Formula, Space group, System, Method, Remark, Result
GaNiLa3S7, P63, -, r²SCAN and HSE06, -, elastic modulus c11 105 GPa; elastic modulus c12 33.9 GPa; elastic modulus c13 48.4 GPa; elastic modulus c33 62.1 GPa; elastic modulus c44 35.0 GPa
Ca3NiTiO6, R-3c, at 300 K, r²SCAN+U, -, wavenumber below which modes carry 50% of the heat in a polycrystal with 100 nm grains 75 cm⁻¹; wavenumber below which modes carry 90% of the heat in a polycrystal with 100 nm grains 255 cm⁻¹
Pd2Sr3BaO4F4, P4mm, -, r2SCAN, -, 5p-projected electron count per Ba site in the occupied bands 5.9; centroid of the occupied Ba 5p PDOS (E_F = 0) -11.65 eV; 4d-projected electron count per Pd site in the occupied bands 8.6; centroid of the occupied Pd 4d PDOS (E_F = 0) -2.56 eV; 2p-projected electron count per O site in the occupied bands 5.1; centroid of the occupied O 2p PDOS (E_F = 0) -2.95 eV
C14 Be2W, P63/mmc, -, r2SCAN, -, real part of the dielectric function at 633 nm 3.9; ε_2 at 633 nm 29
amorphous In0.43Zn0.3Sn0.14Zr0.13Ox, -, -, r²SCAN+rVV10, a learned potential made the glass, mass per unit volume 6.366 g cm⁻³; Young modulus 117 GPa; mean coordination of the cations 5.45; bond length averaged over all bonds 2.104 Å; energy of formation from the elements -2.02 eV per atom
K3BaI4, P63/mmc, -, r²SCAN+rVV10, -, shortest K–I distance 3.46 Å; shortest Ba–I distance 3.61 Å
Al3RhPd2, P-3m1, -, LAK, doubtful: it includes the strain energy of another functional's geometry, formation energy from the elements -0.83 eV per atom
AlMnFe2, I4mm, -, r2SCAN, -, principal component of the electric field gradient at the iron site -1.50 ×10²¹ V/m²; quadrupole asymmetry parameter for iron 0.72; principal component of the electric field gradient at the manganese site -3.09 ×10²¹ V/m²; quadrupole asymmetry parameter for manganese 0.00; unsigned quadrupole coupling constant (QCC) of Mn 24.7 MHz; max. NQR freq. (Mn) 7.40 MHz
LiBC, P63/mmc, temperature: 300, Boltzmann equation in r²SCAN+rVV10, -, "average lattice thermal conductivity at room temperature (r2SCAN+rVV10) 98.0 W/(m K); minimum over directions of the lattice thermal conductivity κ_l at room temperature from r2SCAN Boltzmann transport 27.84 W/(m K); ratio of maximum to minimum directional lattice thermal conductivity at room temperature from the Boltzmann transport equation with the r2SCAN functional 4.76; average phonon broadening relative to mode frequency at room temperature from the BTE with the r2SCAN functional 0.66 %; off-diagonal fraction κ_OD/κ_L at room temperature (BTE, r2SCAN) 0.36 %"
Pu2CeH8, Immm, -, r2SCAN, -, shortest Pu–H distance 2.29 Å; shortest Ce–H distance 2.33 Å; nearest-neighbour spacing d(H–H) 2.34 Å
SrGeP2O8, C2/m, electron transport, r²SCAN+SOC, -, Seebeck coefficient α for a doping density of 1e+18/cm³ at 600 K -558 uV/K; Seebeck coefficient α for a doping density of 1e+19/cm³ at 600 K -362 uV/K; Seebeck coefficient α for a doping density of 1e+20/cm³ at 600 K -191 uV/K; Seebeck coefficient α for a doping density of 1e+21/cm³ at 600 K -95 uV/K
SnNpCs2Te4, P2/m, -, r²SCAN+rVV10, -, energy of cohesion 3.53 eV per atom; crystal density 5.85 g cm⁻³; energy of formation including the spin-orbit interaction -1.030 eV per atom
PbAg4Cl6, Cm, -, r²SCAN+rVV10, -, effective hole mass parallel to a 0.90 m_e; effective mass of holes in the b direction 27 m_e
MoMg2O4, P4122, temp. 600 K, r²SCAN+U, -, intragranular κ_lat along the a axis (grain size 100 nm) 4.9 W/(m K); lattice contribution to the thermal conductivity along b within one grain of size 100 nm 4.9 W/(m K); lattice thermal conductivity κ_L of an individual 100 nm crystallite along the c axis 4.7 W/(m K)
Sc3Zn4Si2, P31m, "In substituting for Si, 1 in 6", rev-vdW-DF2, -, density of states within about 0.4 eV of the Fermi energy 0.356 states/eV per atom
CaScAlSiO6, P21/c, at 600 K, r2SCAN, -, phonon frequency below which 50% of the heat is carried 86 cm⁻¹; phonon frequency below which 90% of the heat is carried 301 cm⁻¹